DFT results

HSE06 gives Al5As4Bi (No. 82) a computed electronic band gap of 1.86 eV. r2SCAN predicts that ZnIn2SnP4 (No. 121) has an electron band mass of 0.10 m0. r2SCAN predicts that CrMnRhZn (No. 216) has a dip position in the reflection spectrum of 460 nm and a reflectance at the dip of 41 %. r2SCAN+rVV10 shifted to the HSE06 gap predicts that K2Ag2PaSe4 (No. 12) has a computed absorption edge offset above Eg of 0.26 eV, a direct-transition absorption onset at α = 10 × 10⁴ cm⁻¹ of 3.74 eV, a linear absorption coefficient (direct transitions, 589 nm) of 0.43 per μm and a limiting efficiency of a 0.5-micrometre-thick solar cell based on the direct absorption spectrum of 11.2 %. r2SCAN+U predicts that CoMnV4O12 (No. 1) (remark: without LO-TO splitting) has a highest phonon wavenumber at q = 0 (without LO–TO splitting) of 957 cm⁻¹. HSE06+SOC gives Ag2HgGeTe3S (No. 8) an undoped electrical conductivity over relaxation time along the third principal axis at 300 K of 2.4e-06 ×10¹⁸ per Ω m s, an undoped electrical conductivity over relaxation time along the third principal axis at 600 K of 0.0038 ×10¹⁸ per Ω m s and an undoped electrical conductivity over relaxation time along the third principal axis at 900 K of 0.068 ×10¹⁸ per Ω m s. r2SCAN gives Y2NiGe6 (Cmmm) an Im ε_inter at ħω = 3 eV of 15 and an Im ε_inter at ħω = 5 eV of 9.6. r2SCAN predicts that Rh7Bi4S4 (No. 12) has a Fermi-level density of states g(EF) in the presence of SOC of 0.57 per eV per atom. r2SCAN predicts that Y2NbIr4Si3 (P-4m2) has a real part of the dielectric constant at a wavelength of 633 nm of 8.4 and an imaginary part of the dielectric function at 633 nm of 15. evGW@r2SCAN gives ZnCd4SSe4 (No. 44) (+1.5% shear deformation between [100] and [010]) a computed minimum direct band gap of 1.726 eV. RPA@r2SCAN predicts that Nb4VRu5 (No. 123) has a formation enthalpy of -0.22 eV/atom. r2SCAN predicts that K3B6O10Cl (No. 160) has a formation enthalpy of -2.56 eV/atom. r2SCAN predicts that VPd8Cu2 (No. 12) has a maximum ρλ over the transport axes of 16.4 ×10⁻¹⁶ Ω m² and a current spin polarisation P of -18 %. r2SCAN with HSE06 band edges gives carbon at the phosphorus position in CdAsP (No. 24) (in the growth limit that most favours this defect) an E_form (EF at midgap) of 3.02 eV. r2SCAN gives melt-quenched amorphous Si27.2Ta7Y2.6O38.6N24.7 (remark: a learned potential made the glass) a formation energy E_f of -2.142 eV/atom. r2SCAN+rVV10 predicts that Tl2InGaCl6 (R-3) has an electron effective mass in the ab plane of 0.46 m0 and an effective electron mass in the c direction of 0.71 m0. r2SCAN predicts that In2MoO6 (P42/mnm) has a square root of the per-axis mean-square displacement (MSD) of In at 0 K of 0.034 Å, a square root of the per-axis mean-square displacement (MSD) of Mo at 0 K of 0.032 Å and a square root of the per-axis mean-square displacement (MSD) of O at 0 K of 0.057 Å. PET-OMat-S (machine-learned potential) predicts that antimony at the selenium position in CdZn5SeTe5 (No. 156) (site fraction 1/4) has a ΔE_sub of 1.86 eV. r2SCAN gives tetragonal spinel LiZnNbO4 an electron effective mass in the ab plane of 1.2 m0 and an effective electron mass in the c direction of 0.87 m0. Measurements on Cr on GaN find a Schottky barrier for electrons of 0.39 eV (film, as-grown surface). r2SCAN with HSE06 band edges gives a Cr contact to GaN (000-1) (remark: this method failed its lab check) an electron Schottky barrier of 0.66 eV and a hole Schottky barrier of 2.49 eV. LDA predicts that Pd3S2 (No. 155) has an out-of-plane (c-axis) ρλ product of 21.85 10⁻¹⁶ Ω m². r2SCAN gives Ba2SrZn3 (No. 123) a lightness (L*) of 82, an a* (CIELAB colour) of -1, a CIE b* of -4 and a CIELAB chroma C* of 4. r2SCAN gives Y4NiZn3 (No. 123) a volume of 21.7 Å^3/atom. r2SCAN gives Ti3Ta2NbC6 (C2/m) a Ti 3d PDOS at EF (states/eV/Ti atom) of 0.41, a Ta 5d PDOS at EF (states/eV/Ta atom) of 0.35, a Nb 4d PDOS at EF (states/eV/Nb atom) of 0.52 and a C 2p PDOS at EF (states/eV/C atom) of 0.15.